Computed values

## NiRhAl in P3m1
GGA-PBE results
volume: 13 Å3/atom